Simulation summary

When ordered Rb0.875Li0.125C6Cl in No. 6 is calculated with r²SCAN+rVV10, the ΔHf is -0.54 eV per atom.
When EuGe2-type strontium digermanide is calculated with LDA, the ΔHf is -0.57 eV per atom.